DFT results

[r²SCAN] NbPZr [Pnma]: ω_max = 386 1/cm, centroid of the phonon DOS = 231 1/cm, Debye temperature from the mean phonon frequency = 444 K, maximum phonon gap = 35 1/cm, E_ZPE = 43.0 meV atom⁻¹, constant-volume specific heat (Cv, 298 K) = 0.311 J g⁻¹ K⁻¹
[r²SCAN] Al6IrNiRu4 [P4mm], neutral ruthenium vacancy (site 3 of 4), supercell of 48 atoms: electronic density of states near the Fermi level (within about 0.4 eV) = 0.487 states/eV per atom